Crystal; Symmetry; System; Method; Remark; Result
Sm2Mo2O7; I41/a; -; r²SCAN+U; without LO-TO splitting; maximum zone-center phonon frequency (no LO-TO splitting) 715 1/cm
RbAgS3; C2/c; -; HSE06 hybrid DFT; -; computed smallest direct gap 2.658 eV
Lu5Y5Ni4Pt4Au2Sn2Bi4Sb4; I-4; -; r2SCAN meta-GGA; -; E_f -1.00 eV/atom
LaAl0.25Sc0.75O3/La0.5Y0.5Al0.25Lu0.75O3 on Ba0.5Ca0.5SnO3(001); -; -; a dielectric-dependent hybrid + spin-orbit coupling; this method failed a lab check: barrier for electrons; conduction band offset (La0.5Y0.5Al0.25Lu0.75O3 relative to LaAl0.25Sc0.75O3) 0.735 eV
NaTb(SO4)2·H2O; P3_121; -; r2SCAN meta-GGA; -; "5d-projected electron count per Tb site in the occupied bands 1.2; occupied Tb 5d band center relative to the valence band maximum -3.84 eV; 1s-projected electron count per H site in the occupied bands 0.3; occupied H 1s band center relative to the valence band maximum -6.59 eV; 3p-projected electron count per S site in the occupied bands 1.2; occupied S 3p band center relative to the valence band maximum -5.97 eV"
B7N4As3; I-4m2; -; SCAN+rVV10; doubtful: the gap is so narrow that the bands may be inverted; m_e* 0.26 m0
Cs2RbPb2Cl7; I4/mmm; -; r²SCAN shifted to the HSE06 gap + spin-orbit coupling; -; "computed absorption onset relative to the band gap 0.00 eV; threshold energy for direct absorption of 10 per micrometer 3.50 eV; optical absorption coefficient for vertical transitions at a wavelength of 589 nm 0.00 per μm; ideal solar cell efficiency for a 0.5 μm thick absorber with direct absorption only 18.9 %"
Ag2SiTe3; Cc; -; r²SCAN+rVV10; -; "C11 57.2 GPa; C12 28.7 GPa; C13 25.4 GPa; C22 75.4 GPa; C23 31.1 GPa; C33 66.6 GPa"
V3FeNi2Si3; Amm2; double counting: fixed, bands: pbesol, kelvin: 600; PBEsol+DMFT at 600 K with a fixed double counting, paramagnetic; -; "computed paramagnetic-phase band gap from dynamical mean-field theory 0.0 eV; mass enhancement m*/m from DFT+DMFT 1.77; Sommerfeld constant per formula unit calculated within DMFT 42.8 mJ/(mol K²); largest persistent on-site moment along one axis in the paramagnetic DMFT solution 0.94 μ_B; largest equal-time local moment along one axis in DMFT 1.99 μ_B"
crystalline W3YN4 on amorphous HfO2 with 4.5 O/nm² between them; -; -; r2SCAN meta-GGA; a learned potential made the glass; electrode work function (WF) after interface cleavage 4.551 eV
NbW3; Fm-3m; (110) surface, 6.7 Å film; WC; -; density of states within about 0.2 eV of the Fermi energy 1.051 states/eV per atom
Y2Rh3Ge; P6_3/mmc; -; r2SCAN meta-GGA; -; "wavelength of the reflectance dip 660 nm; reflectance at the dip 53 %"